crystal; symmetry; system; theory; remark; out-of-plane strain normal to (100) [%]
monoclinic CaFeOS; P21; +2.4% biaxial strain in the (100) plane; HSE; doubtful: a label or description may not fit the structure that was computed; -1.613